r2SCAN gives trigonal TiSi3C4 in P3m1 (+2.4% uniaxial strain along [0001]) a cell volume per atom of 11 Å3/atom. r2SCAN predicts that monoclinic Pd8PTe2 in C2/m has a R at λ = 450 nm of 43 %, a R at λ = 550 nm of 46 %, a R at λ = 633 nm of 51 % and a R at λ = 650 nm of 51 %. r2SCAN+rVV10 predicts that a RbGeI3(100) (Pm-3m)/Ga2O3(100) (C2/m) stack has a work of separation of 0.227 J m⁻², a minimum interfacial distance of 2.89 angstrom and an interfacial dipole of 0.00953 eV. r2SCAN predicts that orthorhombic YCu in Cmcm has an orbital-resolved DOS at E_F for Y 4d (eV⁻¹ per Y atom) of 1.18 and an orbital-resolved DOS at E_F for Cu 3d (eV⁻¹ per Cu atom) of 0.075. r2SCAN+rVV10 predicts that an As2Te3(100) (C2/m)/B4C(010) (Cm) stack has a minimum interfacial distance of 2.04 angstrom. LDA predicts that the (11-20) surface of η-Ti3N2 in R-3m (6.0 Å film) has a density of states N(E) averaged over approximately E_F ± 0.2 eV of 0.789 states/eV per atom. HSE06 predicts that C hopping between interstitial positions in hexagonal boron nitride in P63/mmc (q=0, unpaired electrons: 2) has a (0 0 1) in-plane migration barrier of 0.82 eV. r2SCAN gives orthorhombic NbPd2 in Immm a product of resistivity and electron mean free path along the least favourable axis of 15.6 ×10⁻¹⁶ Ω m².